Sc2Pt2Au (P4/mbm) by DFT (r2SCAN) => interband imaginary permittivity ε″ at 0.5 eV 88, interband imaginary permittivity ε″ at 0.75 eV 47, interband imaginary permittivity ε″ at 1 eV 32, interband imaginary permittivity ε″ at 1.25 eV 30, interband imaginary permittivity ε″ at 1.5 eV 18, interband imaginary permittivity ε″ at 2 eV 15
VNiCuZn (P4mm) by DFT (r2SCAN) => interband imaginary permittivity ε″ at 3 eV 17, interband imaginary permittivity ε″ at 5 eV 7.0
Sr2CaPdPt6B2 (R-3m) by DFT (r2SCAN) => interband imaginary permittivity ε″ at 0.5 eV 46, interband imaginary permittivity ε″ at 0.75 eV 41, interband imaginary permittivity ε″ at 1 eV 41, interband imaginary permittivity ε″ at 1.25 eV 36, interband imaginary permittivity ε″ at 1.5 eV 37, interband imaginary permittivity ε″ at 2 eV 15
Zr2Au2In (P4/mbm) by DFT (r2SCAN) => interband imaginary permittivity ε″ at 3 eV 14, interband imaginary permittivity ε″ at 5 eV 7.4
Mg3Ir4Si (I4/mmm) by DFT (r2SCAN) => interband imaginary permittivity ε″ at 3 eV 12, interband imaginary permittivity ε″ at 5 eV 6.3
Bi3Se4 (C2/m) by r²SCAN+rVV10 => interband imaginary permittivity ε″ at 0.5 eV 10, interband imaginary permittivity ε″ at 0.75 eV 12, interband imaginary permittivity ε″ at 1 eV 9.0, interband imaginary permittivity ε″ at 1.25 eV 6.0, interband imaginary permittivity ε″ at 1.5 eV 5.6, interband imaginary permittivity ε″ at 2 eV 13
Mg3Ag4Al4 (Immm) by DFT (r2SCAN) => interband imaginary permittivity ε″ at 0.5 eV 66, interband imaginary permittivity ε″ at 0.75 eV 50, interband imaginary permittivity ε″ at 1 eV 62, interband imaginary permittivity ε″ at 1.25 eV 54, interband imaginary permittivity ε″ at 1.5 eV 34, interband imaginary permittivity ε″ at 2 eV 18
Sr2LaZn2As4 (C2/m) by r²SCAN+rVV10 => interband imaginary permittivity ε″ at 3 eV 13, interband imaginary permittivity ε″ at 5 eV 9.3
La2In3Ge2 (C2/m) by DFT (r2SCAN) => interband imaginary permittivity ε″ at 0.5 eV 59, interband imaginary permittivity ε″ at 0.75 eV 51, interband imaginary permittivity ε″ at 1 eV 41, interband imaginary permittivity ε″ at 1.25 eV 34, interband imaginary permittivity ε″ at 1.5 eV 33, interband imaginary permittivity ε″ at 2 eV 22
orthorhombic Ni4B3 by DFT (r2SCAN) => interband imaginary permittivity ε″ at 0.5 eV 60, interband imaginary permittivity ε″ at 0.75 eV 36, interband imaginary permittivity ε″ at 1 eV 36, interband imaginary permittivity ε″ at 1.25 eV 39, interband imaginary permittivity ε″ at 1.5 eV 30, interband imaginary permittivity ε″ at 2 eV 25
Ca2PtGa10 (I4/mmm) by DFT (r2SCAN) => interband imaginary permittivity ε″ at 0.5 eV 60, interband imaginary permittivity ε″ at 0.75 eV 48, interband imaginary permittivity ε″ at 1 eV 27, interband imaginary permittivity ε″ at 1.25 eV 21, interband imaginary permittivity ε″ at 1.5 eV 18, interband imaginary permittivity ε″ at 2 eV 26
C15 GdFe2 by DFT (r2SCAN) => interband imaginary permittivity ε″ at 3 eV 17, interband imaginary permittivity ε″ at 5 eV 7.2
SrLaRh2In4 (Amm2) by DFT (r2SCAN) => interband imaginary permittivity ε″ at 0.5 eV 45, interband imaginary permittivity ε″ at 0.75 eV 36, interband imaginary permittivity ε″ at 1 eV 28, interband imaginary permittivity ε″ at 1.25 eV 25, interband imaginary permittivity ε″ at 1.5 eV 17, interband imaginary permittivity ε″ at 2 eV 15
BaLaSe2 (P6_3/mmc) by r²SCAN+rVV10 => interband imaginary permittivity ε″ at 3 eV 0.55, interband imaginary permittivity ε″ at 5 eV 5.6
Ba2Sc2Sb2S (I4/mmm) by r²SCAN+rVV10 => interband imaginary permittivity ε″ at 0.5 eV 26, interband imaginary permittivity ε″ at 0.75 eV 13, interband imaginary permittivity ε″ at 1 eV 7.6, interband imaginary permittivity ε″ at 1.25 eV 5.1, interband imaginary permittivity ε″ at 1.5 eV 5.3, interband imaginary permittivity ε″ at 2 eV 8.4